Simulation summary

- monoclinic MnSbSe2 in P21/m, monoclinic: r²SCAN+rVV10 conventional cell volume 198.6 Å³, number of formula units Z 2
- tetragonal CaKSb in P4/nmm, tetragonal: r²SCAN+rVV10 conventional cell volume (Z = 2) 230.1 Å³, volume per atom 38.35 Å³
- Fe6Al2H in Fm-3m: r2SCAN conventional cell volume (36 atoms) 396.0 Å³
- Ag2Au4In in Cm: r2SCAN conventional cell volume (14 atoms) 251.4 Å³
- tetragonal IrMg2H2 in I4/mmm, tetragonal: r2SCAN conventional cell volume (Z = 2) 127.6 Å³, volume per atom 12.76 Å³
- YNi2B2C in I4/mmm: PBEsol, at 300 K with vibrations, on the crystal relaxed again in that conventional cell volume 128.0 Å³, number of atoms in the cell 12
- Sc4CuAg3O8 in R-3m: PBEsol conventional cell volume (hexagonal axes, 48 atoms) 638.0 Å³, volume per atom 13.29 Å³
- Cd4HgSe5 in R3m: r2SCAN conventional cell volume (hexagonal axes) 871.9 Å³, number of formula units Z 3